Calculated properties

Ir3Si [I4/mcm] was studied in r2SCAN meta-GGA, where its plasma frequency equals 2.56 eV, its rms Fermi velocity equals 2.33 ×10⁵ m/s, its resistivity times mean free path equals 19.5 ×10⁻¹⁶ Ω m², its lowest plasma frequency equals 2.42 eV, its highest plasma frequency equals 2.80 eV and its resistivity times mean free path along best axis equals 18.5 ×10⁻¹⁶ Ω m².